Computed values

ZrWTi2Si4 (Pmmm, No. 47) / DFT-PBEsol / unit cell volume 119.9 Å³ / number of atoms in the cell 8
Sn2CS2 (I4/mmm, No. 139) / rVV10 / unit cell volume 194.0 Å³ / number of atoms in the cell 10
Na4SSe (R-3m, No. 166) / PET-OMAD-S (machine-learned potential) / unit cell volume (hexagonal axes, 18 atoms) 440.4 Å³
Sc2TiCo2 (I4/mmm, No. 139) / DFT-PBEsol / unit cell volume (Z = 2) 158.4 Å³
WMoS2Se2 (P-6m2, No. 187) / rev-vdW-DF2 / unit cell volume (6 atoms) 116.0 Å³
CaGaAsO (P63mc) / DFT (LDA) / unit cell volume 145.2 Å³ / number of atoms in the cell 8
Mo3CrB3 (Cmcm, No. 63) / DFT-PBE / unit cell volume (Z = 4) 295.7 Å³
BaZnSi3 (I4mm) / MACE-MPA-0 (machine-learned potential) / unit cell volume 209.0 Å³ / number of formula units Z 2
Cs2Cu2SnO4 (C2) / DFT-r2SCAN / unit cell volume (Z = 2) 407.0 Å³ / volume per atom 22.61 Å³
Zr2Si3C3Sn2 (R3m, No. 160) / DFT (LDA) / unit cell volume (hexagonal axes, 30 atoms) 476.7 Å³
C8H12N6O3 (P-1, No. 2) / r2SCAN+rVV10 / unit cell volume (Z = 2) 502.9 Å³
Hf5NbCo4 (P4/mmm) / PET-OMat-S (machine-learned potential) / unit cell volume 166.1 Å³ / number of atoms in the cell 10
TaPd6In (P4/mmm) / DFT-r2SCAN / unit cell volume 125.2 Å³ / number of formula units Z 1 / volume per atom 15.65 Å³
Sr2TeI2 (R-3m, No. 166) / rVV10 / unit cell volume (hexagonal axes, Z = 3) 629.3 Å³
La4N2O (R-3m, No. 166) / DFT-r2SCAN / unit cell volume (hexagonal axes, Z = 3) 448.0 Å³ / volume per atom 21.33 Å³
Hf3MnCo2 (P4/mmm, No. 123) / DFT-r2SCAN / unit cell volume (6 atoms) 94.32 Å³
CaCo2As2 (I4/mmm, No. 139) / DFT-r2SCAN / unit cell volume (Z = 2) 162.1 Å³
Nb12Ga3Sb (Pmmm, No. 47) / DFT-r2SCAN / unit cell volume 280.6 Å³ / number of formula units Z 1
Sc3AlN4 (Cmmm, No. 65) / MACE-MPA-0+D3(BJ) (machine-learned potential) / unit cell volume 168.2 Å³ / number of atoms in the cell 16
MnNbZn6 (P4/mmm, No. 123) / DFT-HSE06 / unit cell volume (Z = 1) 120.6 Å³
GaB4N5 (R3m, No. 160) / DFT-PBEsol / unit cell volume (hexagonal axes) 206.2 Å³ / number of atoms in the cell 30
MgGa2SnN4 (I-42m, No. 121) / DFT (LDA) / unit cell volume (16 atoms) 195.8 Å³
Rb3Bi2As5 (P41) / r2SCAN+rVV10 / unit cell volume 1440 Å³ / number of atoms in the cell 40
ScGaIn2O6 (R3, No. 146) / revPBE / unit cell volume (hexagonal axes) 367.2 Å³ / number of formula units Z 3
α-PbO2-type GeO2 (Pbcn) / rigid-ion Morse (force field) / unit cell volume 112.2 Å³ / number of atoms in the cell 12
Rb4ZnPAs (R3m, No. 160) / DFT-r2SCAN / unit cell volume (hexagonal axes) 833.1 Å³ / number of formula units Z 3
LiHo3Ge2O8F2 (C2/c) / DFT-r2SCAN / unit cell volume 775.0 Å³ / number of formula units Z 4 / volume per atom 12.11 Å³
TlBa7(BO3)6 (R-3, No. 148) / DFT-r2SCAN / unit cell volume (hexagonal axes, 96 atoms) 1457 Å³
Hf3S5Te (P31m) / rev-vdW-DF2 / unit cell volume 215.1 Å³ / number of formula units Z 1 / volume per atom 23.89 Å³
Co3Cu3Sn2 (R-3m, No. 166) / DFT-PBE / unit cell volume (hexagonal axes) 331.3 Å³ / number of formula units Z 3
Sc2InAl2N5 (C2/m, No. 12) / DFT-PBEsol / unit cell volume 207.6 Å³ / number of atoms in the cell 20
RuCo3GeSi3 (R3, No. 146) / DFT (LDA) / unit cell volume (hexagonal axes, Z = 3) 273.2 Å³